First-principles data

With r2SCAN+rVV10, we obtain for CuBaSbTe$_3$ (space group P2$_1$/m) a B$_0$ of 36 GPa.
With r2SCAN meta-GGA, we obtain for MoTi$_2$B$_6$ (space group P6/mmm) a B$_0$ of 282 GPa.
With r2SCAN meta-GGA, we obtain for SnInZr$_6$ (space group P$\bar{6}$m2) a B$_0$ of 103 GPa.
With rVV10, we obtain for NbZrHfS$_6$ (space group P312) a B$_0$ of 42 GPa.
With r2SCAN meta-GGA, we obtain for ZnPt$_2$RhMg$_2$Y$_3$ (space group Amm2) a B$_0$ of 94 GPa.
With PET-OMAD-S (machine-learned potential), we obtain for Zn$_2$PdPt$_3$Y$_2$ (space group P3m1) a B$_0$ of 124 GPa.
With r2SCAN meta-GGA, we obtain for Au$_4$Ag$_3$Pd$_2$ (space group C2/m) a B$_0$ of 142 GPa.
Calculations on ZrP$_2$ (space group Pnma) with r2SCAN meta-GGA yield a B$_0$ of 131 GPa.
Calculations on Au$_4$SrSb (space group F$\bar{4}$3m) with r2SCAN meta-GGA yield a B$_0$ of 96 GPa.
Calculations on SnAl$_2$BaO$_6$ (space group P$\bar{3}$m1) with SevenNet-0+D3(BJ) (machine-learned potential) (remark: doubtful: the cell is unstable against strain in DFT) yield a B$_0$ of 137 GPa.
With r2SCAN meta-GGA, we obtain for ZnTi$_4$Si$_7$ (space group I$\bar{4}$m2) a B$_0$ of 135 GPa.
Calculations on V4AlSiC2 (space group P-6m2) with r2SCAN meta-GGA yield a B$_0$ of 199 GPa.
With r2SCAN meta-GGA, we obtain for HfBi$_3$Ge$_6$O$_{18}$ (space group P1) a B$_0$ of 54 GPa.
With r2SCAN meta-GGA, we obtain for SrAgSeF (space group P4/nmm) a B$_0$ of 59 GPa.
With r2SCAN meta-GGA, we obtain for PtNiFe$_7$Ta$_3$ (space group P3m1) a B$_0$ of 182 GPa.
With r2SCAN meta-GGA, we obtain for Ca$_3$SiO$_5$ (space group P6$_3$mc) a B$_0$ of 105 GPa.
Calculations on YFe6Ge6 (space group Cmcm) with r2SCAN meta-GGA yield a B$_0$ of 129 GPa.
With r2SCAN+D4, we obtain for AsSe2 (space group C2) a B$_0$ of 17 GPa.
Calculations on SnCr$_2$CoO$_6$ (space group R3) with MACE-MPA-0 (machine-learned potential) yield a B$_0$ of 176 GPa.
With r2SCAN meta-GGA, we obtain for AgY$_2$O$_2$ (space group I4/mmm) a B$_0$ of 83 GPa.
With r2SCAN meta-GGA, we obtain for Ru$_3$Cr (space group P6$_3$/mmc) a B$_0$ of 242 GPa.
With r2SCAN meta-GGA, we obtain for AlZn$_2$Sc$_2$ (space group P4/mbm) a B$_0$ of 84 GPa.
With r2SCAN meta-GGA, we obtain for ZnRu$_2$Sb (space group Fm$\bar{3}$m) a B$_0$ of 211 GPa.
Calculations on β-AlLiO$_2$ with r2SCAN meta-GGA yield a B$_0$ of 100 GPa.